Simulation summary

In2Pd2Mg in P4/mbm
functional: r²SCAN
cell volume V: 186.2 Å³
number of formula units Z: 2

Sr-åkermanite (strontium magnesium disilicate)
functional: r²SCAN
conventional cell volume: 332.2 Å³
number of formula units Z: 2